Calculated properties

SrScAuSe3 (space group P21/m) / PET-OMAD-S (machine-learned potential) / cell volume (12 atoms) 279.0 Å³